Computed values

SrZnAl (Pnma)
functional: r²SCAN
ε_1 at 633 nm: -1.5
imaginary permittivity ε″ at 633 nm: 28

ordered Ba0.5Sr0.5Sn2 (#216)
functional: r²SCAN
ε_1 at 633 nm: -14
imaginary permittivity ε″ at 633 nm: 12